Formula & Space group & System & Method & Result \\
\hline
LiCa3OsO6 & R-3c & at 300 K & DFT (r2SCAN) & κL,a 2.7 W/(m K); κ_lat (b axis) 2.7 W/(m K); lattice thermal conductivity along the c axis 3.5 W/(m K) \\
rhombohedral AlGeSe & R-3m, rhombohedral & at 300 K & r²SCAN+rVV10 & κL,a 32 W/(m K); κ_lat (b axis) 32 W/(m K); lattice thermal conductivity along the c axis 2.5 W/(m K) \\
monoclinic BiCdS2Br & C2/m, monoclinic & at 300 K & DFT (r2SCAN) & κL,a 0.77 W/(m K); κ_lat (b axis) 1.5 W/(m K); lattice thermal conductivity along the c axis 0.66 W/(m K) \\
monoclinic palladium phosphide (PdP2) & C2/c, monoclinic & at 300 K & DFT (r2SCAN) & κL,a 34 W/(m K); κ_lat (b axis) 46 W/(m K); lattice thermal conductivity along the c axis 48 W/(m K) \\
tetragonal CaSiP2 & P41212, tetragonal & at 600 K & DFT (r2SCAN) & lattice thermal conductivity 1.2 W/(m K); isotopically pure κph 1.2 W/(m K); lattice thermal conductivity at a grain size of 100 nm 1.1 W/(m K); lattice thermal diffusivity αL 0.64 mm²/s; CV per unit volume 1.88 MJ/(m³ K); heat-capacity-weighted anharmonic linewidth (% of frequency) 3.4 \\
orthorhombic manganese tin oxide (Mn2SnO4) & Imma, orthorhombic & at 600 K & r²SCAN+U & lattice thermal conductivity 6.3 W/(m K); isotopically pure κph 6.3 W/(m K); lattice thermal conductivity at a grain size of 100 nm 4.1 W/(m K); lattice thermal diffusivity αL 2.0 mm²/s; CV per unit volume 3.09 MJ/(m³ K); heat-capacity-weighted anharmonic linewidth (% of frequency) 3.9 \\
BaSnTeO6 & P312 & at 600 K & DFT (r2SCAN) & lattice thermal conductivity 3.3 W/(m K); isotopically pure κph 3.3 W/(m K); lattice thermal conductivity at a grain size of 100 nm 2.7 W/(m K); lattice thermal diffusivity αL 1.4 mm²/s; CV per unit volume 2.40 MJ/(m³ K); heat-capacity-weighted anharmonic linewidth (% of frequency) 2.4 \\
rhombohedral BaGe7P12 & R-3, rhombohedral & at 600 K & DFT (r2SCAN) & lattice thermal conductivity 1.8 W/(m K); isotopically pure κph 1.8 W/(m K); lattice thermal conductivity at a grain size of 100 nm 1.4 W/(m K); lattice thermal diffusivity αL 1.0 mm²/s; CV per unit volume 1.83 MJ/(m³ K); heat-capacity-weighted anharmonic linewidth (% of frequency) 2.3 \\